Within r²SCAN, CaCuSi$_2$ in P2$_1$/m is found to have an abs. cross section per particle volume (small sphere in water, 400–700 nm) of 12 μm²/μm³ and an abs. cross section per particle volume (small sphere in water, 700–1350 nm) of 6.8 μm²/μm³. Within GGA-PBEsol, ordered Hf$_{0.5}$Zr$_{0.5}$Au in P4mm is found to have a ρ(300 K) of 15.1 μΩ·cm.